Q: What does PBEsol, harmonic give for LiMgPtSn [F-43m] (element: Pt)?
A: The one-dimensional root mean square displacement of platinum atoms at 298 K (PBEsol) is 0.097 Å.